First-principles data

bromine (Br) (C2/m) / rVV10 / unit cell volume (4 atoms) 128.7 Å³
C3H6N8O (P21/c) / r2SCAN+D3(BJ) / unit cell volume (Z = 4) 672.4 Å³
TlGaAl2S5 (Pna21) / r2SCAN / unit cell volume 856.1 Å³ / number of atoms in the cell 36
Ba2Zn3Si (P-6m2) / optPBE-vdW / unit cell volume (6 atoms) 170.3 Å³
AlB2-type CrB2 (P6/mmm) / PBEsol / unit cell volume 22.17 Å³ / number of atoms in the cell 3 / volume per atom 7.389 Å³
hafnium monoboride (HfB) (P21/m) / PBEsol / unit cell volume (Z = 2) 50.67 Å³ / volume per atom 12.67 Å³
Cs2AgAuSe2 (P-6m2) / HSE12 / unit cell volume 194.3 Å³ / number of formula units Z 1
chromium monosilicide (CrSi) (P213) / HSE06 / unit cell volume (8 atoms) 101.3 Å³ / volume per atom 12.66 Å³
Hf3Si3N8 (P-6) / SevenNet-l3i5 (machine-learned potential) / unit cell volume (14 atoms) 193.0 Å³
sodium cadmium phosphate (NaCdPO4) (I-4) / PBEsol / unit cell volume (14 atoms) 216.3 Å³
Cs9AlTe2F8 (P-3m1) / HSE06 / unit cell volume (Z = 1) 611.2 Å³
L12-ordered Fe3Pt / BLYP / unit cell volume (Z = 1) 54.80 Å³